Computed values

orthorhombic Lu(OH)2Br (space group Pnma, No. 62) by r2SCAN+rVV10 shifted to the HSE06 gap → direct absorption edge (α = 1 μm⁻¹) 5.76 eV, theoretical onset energy in excess of the band gap Eg 0.34 eV, direct absorption edge (α = 10 μm⁻¹) 6.16 eV, linear absorption coefficient (direct transitions, 589 nm) 0.00 per μm, photovoltaic efficiency limit of a 0.5 μm film from direct optical transitions 0.0 %
C4H4B2N20 (space group P-1) by r2SCAN+rVV10 shifted to the HSE06 gap → direct absorption edge (α = 1 μm⁻¹) 2.98 eV, theoretical onset energy in excess of the band gap Eg 0.07 eV, direct absorption edge (α = 10 μm⁻¹) 3.29 eV, linear absorption coefficient (direct transitions, 589 nm) 0.00 per μm, photovoltaic efficiency limit of a 0.5 μm film from direct optical transitions 4.3 %
triclinic Sr2(Se2O5)(SeO3) (space group P-1, No. 2) by r2SCAN shifted to the HSE06 gap → direct absorption edge (α = 1 μm⁻¹) 5.01 eV, theoretical onset energy in excess of the band gap Eg 0.07 eV, direct absorption edge (α = 10 μm⁻¹) 5.07 eV, linear absorption coefficient (direct transitions, 589 nm) 0.00 per μm, photovoltaic efficiency limit of a 0.5 μm film from direct optical transitions 0.0 %
monoclinic Sr3CaHf4O12 (space group Pm, No. 6) by r2SCAN shifted to the HSE06 gap → direct absorption edge (α = 1 μm⁻¹) 6.04 eV, theoretical onset energy in excess of the band gap Eg 0.14 eV, direct absorption edge (α = 10 μm⁻¹) 6.37 eV, linear absorption coefficient (direct transitions, 589 nm) 0.00 per μm, photovoltaic efficiency limit of a 0.5 μm film from direct optical transitions 0.0 %
C16H22O2 (space group P-1) by r2SCAN+rVV10 shifted to the HSE06 gap → direct absorption edge (α = 1 μm⁻¹) 5.16 eV, theoretical onset energy in excess of the band gap Eg 0.00 eV, direct absorption edge (α = 10 μm⁻¹) 5.30 eV, linear absorption coefficient (direct transitions, 589 nm) 0.00 per μm, photovoltaic efficiency limit of a 0.5 μm film from direct optical transitions 0.0 %
NaCeCl4 (space group P-1) by r2SCAN+U shifted to the HSE06 gap → direct absorption edge (α = 1 μm⁻¹) 5.98 eV, theoretical onset energy in excess of the band gap Eg 1.39 eV, direct absorption edge (α = 10 μm⁻¹) 6.58 eV, linear absorption coefficient (direct transitions, 589 nm) 0.00 per μm, photovoltaic efficiency limit of a 0.5 μm film from direct optical transitions 0.0 %
monoclinic Li2Cd2TeO6 (space group C2/m, No. 12) by r2SCAN shifted to the HSE06 gap → direct absorption edge (α = 1 μm⁻¹) 4.23 eV, theoretical onset energy in excess of the band gap Eg 0.83 eV, direct absorption edge (α = 10 μm⁻¹) 5.06 eV, linear absorption coefficient (direct transitions, 589 nm) 0.00 per μm, photovoltaic efficiency limit of a 0.5 μm film from direct optical transitions 0.0 %
rhombohedral Te2O3F3 (space group R-3, No. 148) by r2SCAN+rVV10 shifted to the HSE06 gap → direct absorption edge (α = 1 μm⁻¹) 3.88 eV, theoretical onset energy in excess of the band gap Eg 0.11 eV, direct absorption edge (α = 10 μm⁻¹) 4.10 eV, linear absorption coefficient (direct transitions, 589 nm) 0.00 per μm, photovoltaic efficiency limit of a 0.5 μm film from direct optical transitions 0.1 %
triclinic AgGaI2Br2 (space group P1, No. 1) by r2SCAN+rVV10 shifted to the HSE06 gap → direct absorption edge (α = 1 μm⁻¹) 3.66 eV, theoretical onset energy in excess of the band gap Eg 0.07 eV, direct absorption edge (α = 10 μm⁻¹) 4.04 eV, linear absorption coefficient (direct transitions, 589 nm) 0.00 per μm, photovoltaic efficiency limit of a 0.5 μm film from direct optical transitions 0.7 %
orthorhombic SrIn2S4 (space group Fddd, No. 70) by r2SCAN+rVV10 shifted to the HSE06 gap → direct absorption edge (α = 1 μm⁻¹) 3.32 eV, theoretical onset energy in excess of the band gap Eg 0.11 eV, direct absorption edge (α = 10 μm⁻¹) 3.95 eV, linear absorption coefficient (direct transitions, 589 nm) 0.00 per μm, photovoltaic efficiency limit of a 0.5 μm film from direct optical transitions 2.2 %
Ba2PaBr8 (space group C2/m) by r2SCAN+rVV10 shifted to the HSE06 gap → direct absorption edge (α = 1 μm⁻¹) 4.49 eV, theoretical onset energy in excess of the band gap Eg 1.31 eV, direct absorption edge (α = 10 μm⁻¹) 5.78 eV, linear absorption coefficient (direct transitions, 589 nm) 0.00 per μm, photovoltaic efficiency limit of a 0.5 μm film from direct optical transitions 0.1 %
tetragonal Pb2OF2 (space group P4_2/nmc, No. 137) by r2SCAN shifted to the HSE06 gap → direct absorption edge (α = 1 μm⁻¹) 4.09 eV, theoretical onset energy in excess of the band gap Eg 0.25 eV, direct absorption edge (α = 10 μm⁻¹) 4.45 eV, linear absorption coefficient (direct transitions, 589 nm) 0.00 per μm, photovoltaic efficiency limit of a 0.5 μm film from direct optical transitions 0.0 %
orthorhombic Rb2AsF5 (space group Cmcm, No. 63) by r2SCAN shifted to the HSE06 gap → direct absorption edge (α = 1 μm⁻¹) 6.74 eV, theoretical onset energy in excess of the band gap Eg 0.11 eV, direct absorption edge (α = 10 μm⁻¹) 6.82 eV, linear absorption coefficient (direct transitions, 589 nm) 0.00 per μm, photovoltaic efficiency limit of a 0.5 μm film from direct optical transitions 0.0 %
KCaAlH6 (space group P312) by r2SCAN shifted to the HSE06 gap → direct absorption edge (α = 1 μm⁻¹) 4.00 eV, theoretical onset energy in excess of the band gap Eg 0.49 eV, direct absorption edge (α = 10 μm⁻¹) 5.09 eV, linear absorption coefficient (direct transitions, 589 nm) 0.00 per μm, photovoltaic efficiency limit of a 0.5 μm film from direct optical transitions 0.3 %
C12H12CoN10O2 (space group Aea2) by r2SCAN+rVV10 shifted to the HSE06 gap → direct absorption edge (α = 1 μm⁻¹) 3.93 eV, theoretical onset energy in excess of the band gap Eg 0.06 eV, direct absorption edge (α = 10 μm⁻¹) 4.76 eV, linear absorption coefficient (direct transitions, 589 nm) 0.00 per μm, photovoltaic efficiency limit of a 0.5 μm film from direct optical transitions 0.1 %
monoclinic Hf2ON2 (space group P2/c, No. 13) by r2SCAN shifted to the HSE06 gap → direct absorption edge (α = 1 μm⁻¹) 3.30 eV, theoretical onset energy in excess of the band gap Eg 0.09 eV, direct absorption edge (α = 10 μm⁻¹) 3.44 eV, linear absorption coefficient (direct transitions, 589 nm) 0.00 per μm, photovoltaic efficiency limit of a 0.5 μm film from direct optical transitions 2.3 %
orthorhombic Ba3Sc(CO3)F7 (space group Cmcm, No. 63) by r2SCAN shifted to the HSE06 gap → direct absorption edge (α = 1 μm⁻¹) 7.72 eV, theoretical onset energy in excess of the band gap Eg 0.57 eV, direct absorption edge (α = 10 μm⁻¹) 8.14 eV, linear absorption coefficient (direct transitions, 589 nm) 0.00 per μm, photovoltaic efficiency limit of a 0.5 μm film from direct optical transitions 0.0 %
CeHf3O8 (space group P1) by r2SCAN shifted to the HSE06 gap → direct absorption edge (α = 1 μm⁻¹) 3.73 eV, theoretical onset energy in excess of the band gap Eg 0.06 eV, direct absorption edge (α = 10 μm⁻¹) 3.98 eV, linear absorption coefficient (direct transitions, 589 nm) 0.00 per μm, photovoltaic efficiency limit of a 0.5 μm film from direct optical transitions 0.4 %
monoclinic C13H9BrN2O2 (space group P2_1, No. 4) by r2SCAN+rVV10 shifted to the HSE06 gap → direct absorption edge (α = 1 μm⁻¹) 2.92 eV, theoretical onset energy in excess of the band gap Eg 0.10 eV, direct absorption edge (α = 10 μm⁻¹) 3.00 eV, linear absorption coefficient (direct transitions, 589 nm) 0.00 per μm, photovoltaic efficiency limit of a 0.5 μm film from direct optical transitions 5.4 %
NaBaY(BO3)2 (space group R-3) by r2SCAN shifted to the HSE06 gap → direct absorption edge (α = 1 μm⁻¹) 6.59 eV, theoretical onset energy in excess of the band gap Eg 0.96 eV, direct absorption edge (α = 10 μm⁻¹) 7.20 eV, linear absorption coefficient (direct transitions, 589 nm) 0.00 per μm, photovoltaic efficiency limit of a 0.5 μm film from direct optical transitions 0.0 %
trigonal RbLiSeF6 (space group P312, No. 149) by r2SCAN shifted to the HSE06 gap → direct absorption edge (α = 1 μm⁻¹) 5.83 eV, theoretical onset energy in excess of the band gap Eg 0.16 eV, direct absorption edge (α = 10 μm⁻¹) 5.93 eV, linear absorption coefficient (direct transitions, 589 nm) 0.00 per μm, photovoltaic efficiency limit of a 0.5 μm film from direct optical transitions 0.0 %
rhombohedral Li2TlCeBr6 (space group R3, No. 146) by r2SCAN+U shifted to the HSE06 gap → direct absorption edge (α = 1 μm⁻¹) 5.03 eV, theoretical onset energy in excess of the band gap Eg 0.65 eV, direct absorption edge (α = 10 μm⁻¹) 5.99 eV, linear absorption coefficient (direct transitions, 589 nm) 0.00 per μm, photovoltaic efficiency limit of a 0.5 μm film from direct optical transitions 0.0 %
RbSeO3F (space group Pnma) by r2SCAN shifted to the HSE06 gap → direct absorption edge (α = 1 μm⁻¹) 6.30 eV, theoretical onset energy in excess of the band gap Eg 0.62 eV, direct absorption edge (α = 10 μm⁻¹) 7.03 eV, linear absorption coefficient (direct transitions, 589 nm) 0.00 per μm, photovoltaic efficiency limit of a 0.5 μm film from direct optical transitions 0.0 %
grossite CaAl4O7 by r2SCAN shifted to the HSE06 gap → direct absorption edge (α = 1 μm⁻¹) 6.44 eV, theoretical onset energy in excess of the band gap Eg 0.26 eV, direct absorption edge (α = 10 μm⁻¹) 7.44 eV, linear absorption coefficient (direct transitions, 589 nm) 0.00 per μm, photovoltaic efficiency limit of a 0.5 μm film from direct optical transitions 0.0 %
triclinic V2O3 (space group P1, No. 1) by r2SCAN+U shifted to the HSE06 gap → direct absorption edge (α = 1 μm⁻¹) 3.00 eV, theoretical onset energy in excess of the band gap Eg 0.08 eV, direct absorption edge (α = 10 μm⁻¹) 3.63 eV, linear absorption coefficient (direct transitions, 589 nm) 0.00 per μm, photovoltaic efficiency limit of a 0.5 μm film from direct optical transitions 4.6 %
triclinic Cs2LiPS4 (space group P-1, No. 2) by r2SCAN+rVV10 shifted to the HSE06 gap → direct absorption edge (α = 1 μm⁻¹) 4.20 eV, theoretical onset energy in excess of the band gap Eg 0.19 eV, direct absorption edge (α = 10 μm⁻¹) 4.70 eV, linear absorption coefficient (direct transitions, 589 nm) 0.00 per μm, photovoltaic efficiency limit of a 0.5 μm film from direct optical transitions 0.0 %
rhombohedral Cs2LiScCl6 (space group R-3m, No. 166) by r2SCAN+rVV10 shifted to the HSE06 gap → direct absorption edge (α = 1 μm⁻¹) 5.59 eV, theoretical onset energy in excess of the band gap Eg 0.18 eV, direct absorption edge (α = 10 μm⁻¹) 5.75 eV, linear absorption coefficient (direct transitions, 589 nm) 0.00 per μm, photovoltaic efficiency limit of a 0.5 μm film from direct optical transitions 0.0 %